r2SCAN predicts that the Nb-Co-Bi compound Nb$_4$Co$_5$Bi$_5$ (I$\bar{4}$) (at 300 K) has a lattice thermal conductivity (a) of 7.0 W/(m K), a lattice thermal conductivity (b) of 7.0 W/(m K) and a lattice thermal conductivity (c) of 8.1 W/(m K).
r2SCAN predicts that the La-Ir-Ga-Al compound LaIrGa$_2$Al$_4$ (P4/mmm) has a quadrupole coupling size (Ga) of 3.90 MHz, a highest NQR line (Ga) of 1.95 MHz, a field gradient Vzz (Al) of 2.73 ×10²¹ V/m², a field gradient's asymmetry (Al) of 0.44, a quadrupole coupling size (Al) of 9.68 MHz and a highest NQR line (Al) of 2.81 MHz.
r²SCAN shifted to the HSE06 gap gives LiY2IrO6 (P21/c) a refractive index at 589 nm (nearly perpendicular to the bc plane) of 1.67, a refractive index at 589 nm (at 5° from c) of 1.95 and a refractive index at 589 nm (along b) of 2.85.
PBEsol gives Pt$_3$Bi$_2$S$_2$ (platinum bismuth sulfide) (I2$_1$3) a density of 11.88 g/cm³, an energy above competing phases of 23 meV/atom and a states at Fermi level of 0.20 per eV per atom.
PBEsol predicts that NaVO$_2$ (sodium vanadium oxide) (P2/c) has a mean distance from the V site to its 4 nearest neighbours of 2.004 Å.
r²SCAN with HSE06 band edges gives Sn on Sb's site in orthorhombic ZnSb (Pbca) (in the growth that favours it most) a formation energy with Fermi level in mid gap of 0.31 eV.
r²SCAN+D4 predicts that AgHg$_2$AlS$_4$ (silver mercury aluminum sulfide) (I$\bar{4}$2m) has a volume of 23.3 Å³ per atom.
r2SCAN predicts that NaGaGeSe4 (I-4) has a volume of 27.3 Å³ per atom.